First-principles data

With DFT (PBEsol), we obtain for Al2Cd2SiGeO8F2 (C2) a unit-cell volume of 350.1 Å³ and a number of atoms in the cell of 32.